Simulation summary

Within r2SCAN+U, NiInGaF6 (P312) is found to have a molar heat capacity at constant volume at 50 K of 52.2 J/(mol K), a molar heat capacity at constant volume at 100 K of 99.9 J/(mol K), a molar heat capacity at constant volume at 200 K of 163.8 J/(mol K), a molar heat capacity at constant volume at 298 K of 191.7 J/(mol K), a molar heat capacity at constant volume at 600 K of 215.1 J/(mol K) and a molar heat capacity at constant volume at 1000 K of 221.4 J/(mol K).